Calculated properties

Q: What does PET-OMat-S (machine-learned potential) give for LaY2ScP4 (space group Imma) (Imma order with 46% unlike pairs)?
A: The relative energy vs. P2/m ordering is -0.005 meV per atom.